{"formula": "L12 PdAu3", "xc": "EAM (force field)", "energy per atom referenced to the Pmm2 structure [meV/atom]": -6.700}